DFT results

Ca3Ge2Mg3O2 [#42] was studied in HSE06, where its volume of the conventional unit cell (40 atoms) equals 724.9 Å³.
Within MACE-MPA-0 (machine-learned potential), Cu2Ni3Ru2 [#166] is found to have a volume of the conventional unit cell (hexagonal axes, Z = 3) of 259.0 Å³ and a volume per atom of 12.33 Å³.